Y2PtZn2 (C2/m) by r2SCAN → bare Drude plasma energy 3.66 eV, lowest unscreened intraband plasma energy over electric-field directions 2.68 eV, lowest plasmon energy 13.30 eV, −Re(ε)/Im(ε) at a wavelength of 633 nm 0.50, solar absorptance α_s (opaque) 38 %, luminous transmittance of a 10 nm thick film 36 %
ordered ZrSe0.5S1.5 (#12) by r²SCAN+rVV10 → ΔH_f -1.7 eV atom⁻¹
BiCa3Li2O6 (#12) by r2SCAN → mean atomic volume 13 Å3/atom
V2Fe4BeSi (R-3m), (11-20) surface, no spin by r2SCAN → work function φ 4.8 eV
Cu16WMo7O32 (I222) by r²SCANh → total magnetic moment per atom 0.0 μ_B/atom
Ti5RhCo4 (P4/mmm), (101) surface, 11.5 Å film by SevenNet-l3i5 (machine-learned potential) → surface formation energy 1.7 J/m2
CrNiO7Se(001) slab (#4), on: cation by r²SCAN+U → H2O adsorption energy at a metal or metalloid cation site -0.98 eV, NH3 adsorption energy at a metal or metalloid cation site -1.43 eV, E_ads(H2O) − E_ads(NH3) on a metal or metalloid ion 0.45 eV
MgPdPtZn (#216) by r2SCAN → Pd 4d partial density of states at the Fermi level per eV per Pd atom 0.27, Pt 5d partial density of states at the Fermi level per eV per Pt atom 0.24, Zn 3d partial density of states at the Fermi level per eV per Zn atom 0.007